DFT results

Crystal	Symmetry	Method	Largest effective mass of either carrier type along any direction [m_0]
alpha-GeSe	No. 62	r2SCAN+rVV10	1.58
Li2AgSb	No. 216	DFT (r2SCAN)	0.21